* ThI2Cl2 [C2/c]: r2SCAN+rVV10 total magnetic moment per atom 0.00 μB/atom